Computed values

r²SCAN run on SrZn2As2 (I4/mmm) finished: bulk elastic modulus = 57 GPa
r²SCAN run on FeNiGe (Cmcm) finished: bulk elastic modulus = 170 GPa
r²SCAN+U run on Sr2Co(SeO3)2Cl2 (P21/c) finished: bulk elastic modulus = 59 GPa
GGA-PBEsol run on IrPtGe (F-43m) finished: bulk elastic modulus = 235 GPa